LDA run on D022 TaPt3 (space group I4/mmm) finished: density of states within about 0.2 eV of the Fermi level = 0.389 states/eV per atom, mean Fermi velocity = 5.366 10⁵ m/s